Computed values

Sc3MnNi2 [P4/mmm] / r2SCAN / volume of the unit cell (Z = 1) 100.2 Å³
Fe2TlO3 [Cmcm] / PBEsol / volume of the unit cell 431.2 Å³ / number of atoms in the cell 24
La2Au [Pnma] / r2SCAN / volume of the unit cell (Z = 4) 367.3 Å³
PtAgCuZn [Pmm2] / r2SCAN / volume of the unit cell 57.80 Å³ / number of atoms in the cell 4 / volume per atom 14.45 Å³
greenockite (cadmium monosulfide) / MACE-MPA-0 (machine-learned potential) / volume of the unit cell 105.3 Å³ / number of formula units Z 2
ordered ZnIn0.5Al1.5O4 [R-3m] / PBEsol / volume of the unit cell (hexagonal axes, 42 atoms) 430.6 Å³
fcc nickel / r2SCAN / volume of the unit cell (4 atoms) 42.16 Å³
NaAg2AlH6 [Fm-3m] / MS-B86bl / volume of the unit cell (40 atoms) 438.2 Å³ / volume per atom 10.95 Å³
In2Ga2AsPSb2 [Cm] / r2SCAN / volume of the unit cell 448.1 Å³ / number of formula units Z 2 / volume per atom 28.01 Å³
NbVRh4Sn2 [Cmmm] / optPBE-vdW (remark: not the ground state) / volume of the unit cell 257.9 Å³ / number of formula units Z 2
ordered Ga0.8Al0.2As0.4Sb0.6 [Imm2] / SevenNet-0+D3(BJ) (machine-learned potential) / volume of the unit cell 524.6 Å³ / number of atoms in the cell 20
Ti2MoCN2 [P3m1] / PET-OMAD-S (machine-learned potential) / volume of the unit cell 57.85 Å³ / number of atoms in the cell 6